Calculations on YSbAt6 [C2] with r2SCAN+rVV10 yield a ΔE_hull of 6 meV per atom, a D_calc of 6.81 g/cc and a spin-orbit-corrected formation energy per atom of -0.658 eV atom⁻¹.

Calculations on LaRh5Si2 [Immm] with r2SCAN meta-GGA yield a colour parameter L* of 80, an a* of 0.00, a CIE 1976 b* coordinate of 2 and a C*ab of 2.